First-principles data

crystal  space group  method  total spin magnetic moment with spin-orbit coupling [μB per formula unit]
Bi2RuSc3Y3  P-62m  r2SCAN+rVV10  0.57
TaCr3Ga2C2  P3m1  r2SCAN  1.49
Ni6SnGe  P4/mmm  r2SCAN  0.21
Pu2SrRb3O9  Cm  r2SCAN+U  0.91
SnAuPd14  Amm2  r2SCAN  2.57
K3SrNp2O9  P3m1  r2SCAN+U  0.94
IrRh3Sr8O16  I-4  r2SCAN  3.11
CdAc  Pm-3m  r2SCAN  0.19
Ta12O29(PO4)  C2  r2SCAN  0.84
Bi3MgSc5  P63/mcm  r2SCAN  4.10
IrZrMg2  F-43m  r2SCAN  0.00